Simulation summary

crystal	symmetry	functional	mean coefficient of linear thermal expansion at T = 300 K [ppm/°C]	Grüneisen coefficient at a temperature of 300 K	molar heat capacity at constant pressure and 300 K [J/(mol K)]	S_298.15 [J/(mol K)]
Cu3ScIn2O6	C2/m, no. 12	PET-OMAD-S (machine-learned potential)	1.839	0.282	241.6	288.2